Calculated properties

* ScAlP2 (P3m1): PET-OMat-S (machine-learned potential) unit cell volume 94.02 Å³, number of formula units Z 1
* zinc orthoperiodate (Zn5I2O12) (R3): r2SCAN meta-GGA unit cell volume (hexagonal axes) 608.2 Å³, number of atoms in the cell 57, volume per atom 10.67 Å³
* intermetallic Ag5Zn7 (C2/m): r2SCAN meta-GGA unit cell volume 369.6 Å³, number of formula units Z 2, volume per atom 15.40 Å³
* calcium platinum lead oxide CaPtPb2O6 (Cmmm): r2SCAN meta-GGA unit cell volume 282.1 Å³, number of atoms in the cell 20
* intermetallic Ni4CuSn5 (P4/m): TPSS unit cell volume (Z = 1) 164.8 Å³
* barium iron technetium oxide Ba2FeTcO6 (P4/mmm): r²SCAN+U unit cell volume 130.2 Å³, number of atoms in the cell 10, volume per atom 13.02 Å³
* intermetallic SrCuIn4 (Cmcm): r2SCAN meta-GGA unit cell volume 583.2 Å³, number of atoms in the cell 24, volume per atom 24.30 Å³
* VTeSe (R3m): r²SCAN+rVV10 unit cell volume (hexagonal axes) 207.0 Å³, number of formula units Z 3, volume per atom 23.00 Å³
* Li2MgCdSb2 (P-4m2): DFT-LDA unit cell volume 140.1 Å³, number of atoms in the cell 6
* indium manganese phosphide InMnP (P4/nmm): r2SCAN meta-GGA unit cell volume (Z = 2) 96.12 Å³, volume per atom 16.02 Å³
* MgZr4Co5 (P4/mmm): EAM (force field) unit cell volume (10 atoms) 162.9 Å³
* NbWCN (Pmm2): DFT (PBEsol) unit cell volume 41.97 Å³, number of atoms in the cell 4, volume per atom 10.49 Å³
* ZrTa2 (P63/mmc): r2SCAN meta-GGA unit cell volume 240.6 Å³, number of formula units Z 4
* intermetallic AlCu (R-3m): MACE-MPA-0 (machine-learned potential) unit cell volume (hexagonal axes, 12 atoms) 166.9 Å³, volume per atom 13.91 Å³
* ordered Hf0.25Zr0.75O2 (Immm): r²SCAN+D3(BJ) unit cell volume (24 atoms) 305.0 Å³
* InSb3N2As2 (P3m1): r²SCAN+SOC unit cell volume (Z = 1) 215.2 Å³
* LaBC3 (Pbam): DFT (PBE) unit cell volume 227.0 Å³, number of formula units Z 4
* intermetallic FeRh3Ga4 (Im-3m): DFT (PBEsol) unit cell volume 207.7 Å³, number of formula units Z 2
* B2NP (P-4m2): PET-OMAD-S (machine-learned potential) unit cell volume (Z = 2) 68.23 Å³, volume per atom 8.529 Å³
* intermetallic BaSrMgGa (F-43m): r2SCAN meta-GGA unit cell volume (16 atoms) 556.3 Å³
* Hg2STe (P-4m2): DFT-LDA unit cell volume 116.2 Å³, number of formula units Z 1
* BaSrH2Br4 (Pm): r2SCAN meta-GGA unit cell volume 227.7 Å³, number of formula units Z 1, volume per atom 28.47 Å³
* GeC3 (P-4m2): PET-OMat-S (machine-learned potential) unit cell volume (Z = 1) 34.90 Å³, volume per atom 8.725 Å³
* lead zinc mercury telluride PbZnHgTe3 (Imm2): r2SCAN meta-GGA unit cell volume 439.3 Å³, number of formula units Z 2
* Pb3SiO8 (C2/m): SevenNet-0 (machine-learned potential) unit cell volume 307.3 Å³, number of formula units Z 2
* YGaGe (P63/mmc): r2SCAN meta-GGA unit cell volume 123.1 Å³, number of atoms in the cell 6, volume per atom 20.52 Å³
* platinum titanium sulfide PtTiS4 (P2/m): r²SCAN+rVV10 unit cell volume 115.9 Å³, number of formula units Z 1
* CdHg3S2Te2 (Amm2): HSE06 hybrid DFT unit cell volume 486.1 Å³, number of atoms in the cell 16
* CsCrP2S7 (C2): DFT (PBE) unit cell volume (Z = 2) 605.9 Å³, volume per atom 27.54 Å³
* V4W5Mo (C2/m): r2SCAN meta-GGA unit cell volume 296.4 Å³, number of formula units Z 2
* orpiment (arsenic trisulfide) (P2_1/c): rev-vdW-DF2 unit cell volume 453.4 Å³, number of formula units Z 4
* ordered NbMoSe3.5Te0.5 (P3m1): PBE+D3(BJ) unit cell volume 251.6 Å³, number of atoms in the cell 12, volume per atom 20.97 Å³